{"formula": "CuC6H8O4·2H2O", "sg": "P-1, #2", "xc": "r2SCAN+rVV10", "phonon free energy at 50 K [meV/atom]": 212, "phonon free energy at 100 K [meV/atom]": 211, "phonon free energy at 200 K [meV/atom]": 205, "phonon free energy at 298 K [meV/atom]": 197, "phonon free energy at 600 K [meV/atom]": 151, "phonon free energy at 1000 K [meV/atom]": 54}
{"formula": "Ba4SrS5", "sg": "Immm", "xc": "r2SCAN+rVV10", "phonon free energy at 50 K [meV/atom]": 25, "phonon free energy at 100 K [meV/atom]": 20, "phonon free energy at 200 K [meV/atom]": -3, "phonon free energy at 298 K [meV/atom]": -37, "phonon free energy at 600 K [meV/atom]": -186, "phonon free energy at 1000 K [meV/atom]": -443}
{"formula": "Li3GdP2", "sg": "P-3m1", "xc": "DFT-r2SCAN", "phonon free energy at 50 K [meV/atom]": 50, "phonon free energy at 100 K [meV/atom]": 48, "phonon free energy at 200 K [meV/atom]": 37, "phonon free energy at 298 K [meV/atom]": 17, "phonon free energy at 600 K [meV/atom]": -85, "phonon free energy at 1000 K [meV/atom]": -276}
{"formula": "MoTeS", "sg": "R3m, #160", "xc": "r2SCAN+rVV10", "phonon free energy at 50 K [meV/atom]": 40, "phonon free energy at 100 K [meV/atom]": 38, "phonon free energy at 200 K [meV/atom]": 23, "phonon free energy at 298 K [meV/atom]": -2, "phonon free energy at 600 K [meV/atom]": -118, "phonon free energy at 1000 K [meV/atom]": -331}
{"formula": "PbRe2O8", "sg": "P31m, #157", "xc": "DFT-r2SCAN", "phonon free energy at 50 K [meV/atom]": 68, "phonon free energy at 100 K [meV/atom]": 63, "phonon free energy at 200 K [meV/atom]": 46, "phonon free energy at 298 K [meV/atom]": 21, "phonon free energy at 600 K [meV/atom]": -92, "phonon free energy at 1000 K [meV/atom]": -294}
{"formula": "PbAl2S4", "sg": "Cccm, #66", "xc": "DFT-r2SCAN", "phonon free energy at 50 K [meV/atom]": 43, "phonon free energy at 100 K [meV/atom]": 39, "phonon free energy at 200 K [meV/atom]": 21, "phonon free energy at 298 K [meV/atom]": -6, "phonon free energy at 600 K [meV/atom]": -128, "phonon free energy at 1000 K [meV/atom]": -349}
{"formula": "KDyS2", "sg": "R-3m, #166", "xc": "r2SCAN+rVV10", "phonon free energy at 50 K [meV/atom]": 32, "phonon free energy at 100 K [meV/atom]": 28, "phonon free energy at 200 K [meV/atom]": 10, "phonon free energy at 298 K [meV/atom]": -19, "phonon free energy at 600 K [meV/atom]": -151, "phonon free energy at 1000 K [meV/atom]": -386}
{"formula": "Zn3GaB6PO12", "sg": "R3m, #160", "xc": "DFT-r2SCAN", "phonon free energy at 50 K [meV/atom]": 107, "phonon free energy at 100 K [meV/atom]": 106, "phonon free energy at 200 K [meV/atom]": 101, "phonon free energy at 298 K [meV/atom]": 91, "phonon free energy at 600 K [meV/atom]": 33, "phonon free energy at 1000 K [meV/atom]": -93}
{"formula": "Y2FeC4", "sg": "Ibam, #72", "xc": "DFT-r2SCAN", "phonon free energy at 50 K [meV/atom]": 81, "phonon free energy at 100 K [meV/atom]": 80, "phonon free energy at 200 K [meV/atom]": 72, "phonon free energy at 298 K [meV/atom]": 57, "phonon free energy at 600 K [meV/atom]": -22, "phonon free energy at 1000 K [meV/atom]": -180}
{"formula": "MgSnSe2", "sg": "R-3m", "xc": "DFT-r2SCAN", "phonon free energy at 50 K [meV/atom]": 21, "phonon free energy at 100 K [meV/atom]": 14, "phonon free energy at 200 K [meV/atom]": -13, "phonon free energy at 298 K [meV/atom]": -51, "phonon free energy at 600 K [meV/atom]": -214, "phonon free energy at 1000 K [meV/atom]": -489}
{"formula": "BaIn2Te4", "sg": "P4/nbm", "xc": "r2SCAN+rVV10", "phonon free energy at 50 K [meV/atom]": 16, "phonon free energy at 100 K [meV/atom]": 8, "phonon free energy at 200 K [meV/atom]": -24, "phonon free energy at 298 K [meV/atom]": -68, "phonon free energy at 600 K [meV/atom]": -247, "phonon free energy at 1000 K [meV/atom]": -545}
{"formula": "GeSi3O8", "sg": "P3_221, #154", "xc": "DFT-r2SCAN", "phonon free energy at 50 K [meV/atom]": 99, "phonon free energy at 100 K [meV/atom]": 98, "phonon free energy at 200 K [meV/atom]": 91, "phonon free energy at 298 K [meV/atom]": 78, "phonon free energy at 600 K [meV/atom]": 10, "phonon free energy at 1000 K [meV/atom]": -131}
{"formula": "Zn5TeSe4", "sg": "I-4m2, #119", "xc": "DFT-r2SCAN", "phonon free energy at 50 K [meV/atom]": 27, "phonon free energy at 100 K [meV/atom]": 22, "phonon free energy at 200 K [meV/atom]": 0.0, "phonon free energy at 298 K [meV/atom]": -34, "phonon free energy at 600 K [meV/atom]": -179, "phonon free energy at 1000 K [meV/atom]": -432}
{"formula": "Zn2VO4", "sg": "C2/m", "xc": "r2SCAN+U", "phonon free energy at 50 K [meV/atom]": 64, "phonon free energy at 100 K [meV/atom]": 62, "phonon free energy at 200 K [meV/atom]": 52, "phonon free energy at 298 K [meV/atom]": 34, "phonon free energy at 600 K [meV/atom]": -56, "phonon free energy at 1000 K [meV/atom]": -231}